Calculations on Y2RuCuC (P4/mmm, #123) with r²SCAN yield an E_above_hull of 17 meV/atom, an E_coh of 5.56 eV/atom, a N(EF) of 0.44 per eV per atom, a bare Sommerfeld coefficient of 5.20 mJ/(mol K²) and a density ρ of 6.30 g/cc.
With PBEsol+DMFT, we obtain for a (0001) thin film of Sc2Ni6Si (around 11 Å in thickness, indices relative to the ordered structure's axes, outermost Ni exchanged for Pt) an electronic specific heat coefficient of 12.951 mJ/(mol K²).
Calculations on hexagonal OsB with PET-OMAD-S (machine-learned potential) yield a standard entropy at 298.15 K of 36.74 J/(mol K).
With r²SCAN, we obtain for ScNbSi2O8 (I-4m2) a heat capacity at 50 K and constant volume of 12 J/(mol K), a heat capacity at 100 K and constant volume of 60 J/(mol K), a heat capacity at 200 K and constant volume of 145 J/(mol K), a heat capacity at 298 K and constant volume of 197 J/(mol K), a heat capacity at 600 K and constant volume of 262 J/(mol K) and a heat capacity at 1000 K and constant volume of 284 J/(mol K).
With r2SCAN+rVV10, we obtain for SnCl2·2H2O (P21/c, #14) an entropy of lattice vibrations at 50 K of 27.0 J/(mol K), an entropy of lattice vibrations at 100 K of 70.2 J/(mol K), an entropy of lattice vibrations at 200 K of 138.6 J/(mol K), an entropy of lattice vibrations at 298 K of 189.0 J/(mol K), an entropy of lattice vibrations at 600 K of 294.3 J/(mol K) and an entropy of lattice vibrations at 1000 K of 384.3 J/(mol K).
Calculations on Zr6Co5Ir (Cmmm, #65) with r²SCAN yield an E_above_hull of 0.0 meV/atom, an E_coh of 5.85 eV/atom, a N(EF) of 0.55 per eV per atom, a bare Sommerfeld coefficient of 15.5 mJ/(mol K²), a density ρ of 8.52 g/cc and a formation energy with SOC of -0.440 eV/atom.
Calculations on sulfohalite (Na6(SO4)2ClF) with r²SCAN yield an entropy of lattice vibrations at 50 K of 29 J/(mol K), an entropy of lattice vibrations at 100 K of 117 J/(mol K), an entropy of lattice vibrations at 200 K of 281 J/(mol K), an entropy of lattice vibrations at 298 K of 405 J/(mol K), an entropy of lattice vibrations at 600 K of 666 J/(mol K) and an entropy of lattice vibrations at 1000 K of 880 J/(mol K).
With PBEsol+DMFT, we obtain for Ti2NbB4 (Immm, #71) an electronic specific heat coefficient of 5.810 mJ/(mol K²).